DFT results

With PBEsol, we obtain for anti-Ruddlesden–Popper Ca4As2O [I4/mmm] a conventional cell volume (14 atoms) of 310.6 Å³ and a volume per atom of 22.18 Å³.
With r²SCAN+rVV10, we obtain for Y6Ag4AlGa [I4/mmm] a volume of the unit cell of 559.3 Å³ and a number of formula units Z of 2.
Calculations on Cu2WO4 [P-1] with r²SCAN yield a volume of the conventional unit cell of 350.6 Å³ and a number of atoms in the cell of 28.
Calculations on Rb3(B12H12)At [R-3m] with r²SCAN yield a volume of the unit cell (hexagonal axes, Z = 3) of 1105 Å³.
With MS1, we obtain for Y2AsBi [P4/mmm] a volume of the unit cell (4 atoms) of 112.4 Å³.
Calculations on Ga3AlO6 [R3] with MACE-MPA-0 (machine-learned potential) yield a volume of the unit cell (hexagonal axes) of 289.0 Å³ and a number of atoms in the cell of 30.
With MACE-MPA-0 (machine-learned potential), we obtain for K3CrH6 [Fm-3m] a unit cell volume (Z = 4) of 602.6 Å³.
With MACE-MPA-0 (machine-learned potential), we obtain for BaAg3In [I4mm] (remark: doubtful: it relaxed to a cell whose proportions differ from the given one's by over 8%) a unit-cell volume (Z = 2) of 271.1 Å³.
Calculations on Sc2Sb2Se3Te3 [Pm] with SevenNet-0 (machine-learned potential) yield a unit cell volume of 323.1 Å³ and a number of formula units Z of 1.
Calculations on rhombohedral perovskite CsGeCl3 with r²SCAN+rVV10 yield a volume of the unit cell (hexagonal axes) of 461.7 Å³, a number of formula units Z of 3 and a volume per atom of 30.78 Å³.
With MACE-MPA-0 (machine-learned potential), we obtain for SrHgC2O6 [R-3] a unit cell volume (hexagonal axes, Z = 3) of 415.7 Å³.
With r²SCAN, we obtain for CsFe2(PO4)2 [Pmc2_1] a cell volume of 488.0 Å³ and a number of formula units Z of 2.